NiSn(BO3)2 in R-3 by r²SCAN+U -> volume of the unit cell (hexagonal axes, 30 atoms) 284.1 Å³
CdMg4Se6Zn in P1 by r²SCAN -> unit cell volume (Z = 1) 312.9 Å³
CrTe (chromium monotelluride) in P4/nmm by r²SCAN+rVV10 -> cell volume (4 atoms) 103.9 Å³
PdIr3Co6 in Pm by SevenNet-0 (machine-learned potential) -> cell volume V 125.7 Å³, number of atoms in the cell 10
CoMn5 in Amm2 by vdW-DF2 -> volume of the unit cell 134.4 Å³, number of formula units Z 2
HfMn3N5Sr in R3m by r²SCAN -> unit cell volume (hexagonal axes) 336.9 Å³, number of formula units Z 3
antiperovskite manganese copper nitride in Pm-3m by r²SCAN -> unit cell volume (5 atoms) 60.95 Å³
AlN3Sc2 in I4/mmm by MACE-MPA-0 (machine-learned potential) -> unit cell volume (12 atoms) 128.5 Å³
PbSrF4 in R-3m by PW91 -> unit cell volume (hexagonal axes) 310.1 Å³, number of formula units Z 3, volume per atom 17.23 Å³
Ag4Se5Te in I4/m by WC -> unit cell volume 419.6 Å³, number of atoms in the cell 20
Hf3NPd in Cmcm by r²SCAN -> cell volume V 327.4 Å³, number of atoms in the cell 20
AlGaSb2 in P-4m2 by PBEsol -> unit cell volume 231.7 Å³, number of atoms in the cell 8
Pt2Rh in I4/mmm by r²SCAN -> conventional cell volume (6 atoms) 89.58 Å³
Cu2InGaTe2Se2 in Fmm2 by PBEsol -> volume of the unit cell 811.8 Å³, number of formula units Z 4, volume per atom 25.37 Å³
γ-ammonium bromide in P4/nmm by r²SCAN+rVV10 -> unit cell volume (12 atoms) 128.9 Å³, volume per atom 10.74 Å³
C4Hf4Ta in I4/m by r²SCAN -> cell volume V (Z = 2) 242.6 Å³
CuNi10Pd in P-6m2 by EAM (force field) -> unit cell volume 137.7 Å³, number of formula units Z 1
Ga3In3Lu2N8 in P3m1 by HSE06 -> conventional cell volume 228.0 Å³, number of formula units Z 1
MgAg2Al in Fm-3m by PBEsol+D3(BJ) -> unit cell volume (16 atoms) 253.7 Å³
Al4Ga5InP6Sb4 in Cm by PBEsol -> conventional cell volume 962.9 Å³, number of formula units Z 2
TiNb2Si2C5 in P3m1 by HSE06 -> unit cell volume (10 atoms) 122.7 Å³, volume per atom 12.27 Å³
CGe4HfSi4 in R3m by PBE -> unit cell volume (hexagonal axes, Z = 3) 593.8 Å³, volume per atom 19.79 Å³
SnSiO4 in I-4m2 by PBEsol -> unit cell volume 134.2 Å³, number of atoms in the cell 12
Ca3Zn in Pnma by r²SCAN+rVV10 -> volume of the conventional unit cell 543.1 Å³, number of atoms in the cell 16